Computed values

wurtzite AlN (P63mc), C on N's site next to Ga on Al's site by PBE0 => E(+1/0) - E_VBM 1.07 eV, E(0/−1) - E_VBM 2.03 eV
Ba2ZnMoO6 (Fm-3m), interstitial hydrogen by r²SCAN with HSE06 band edges (remark: further charges may be stable) => E(+1/0) - E_VBM 2.97 eV, E_CBM - E(+1/0) 0.66 eV
Ba3TiS5 (I4/mcm), fluorine on the sulfur site, 4c position, (x, y, z) = (0, 0, 0) by HSE06 => E(+1/0) - E_VBM 2.11 eV, E_CBM - E(+1/0) 0.10 eV
HgGa4As4Se (R3m), missing mercury atom by r²SCAN+rVV10 with HSE06 band edges => E(0/−1) - E_VBM 0.02 eV, E_CBM - E(0/−1) 0.96 eV, E(−1/−2) - E_VBM 0.10 eV, E_CBM - E(−1/−2) 0.89 eV
2H-ZnS, zinc interstitial by r²SCAN with HSE06 band edges (remark: further charges may be stable) => E(+2/+1) - E_VBM 1.89 eV, E_CBM - E(+2/+1) 1.54 eV, E(+1/0) - E_VBM 2.38 eV, E_CBM - E(+1/0) 1.05 eV
Na3SmBr6 (R-3), Br vacancy by DD-RSH-CAM (remark: 4f levels left out) => E(+1/0) - E_VBM 5.75 eV, E_CBM - E(+1/0) 1.67 eV, E(0/−1) - E_VBM 6.31 eV, E_CBM - E(0/−1) 1.12 eV
BaLu2O4 (Pnma), interstitial H by r²SCAN with HSE06 band edges => E(+1/−1) - E_VBM 3.61 eV, E_CBM - E(+1/−1) 1.08 eV
SrCuSF (P4/nmm), Cu vacancy by r²SCAN with HSE06 band edges => E(0/−1) - E_VBM 0.14 eV, E_CBM - E(0/−1) 2.73 eV